Cd$_{2}$PdRhLi$_{4}$ in P$\bar{4}$m2, #115 was studied in r2SCAN meta-GGA, where its hyperbolic window width equals 0.00 eV and its mean interband ε″ (800–2500 nm) equals 41.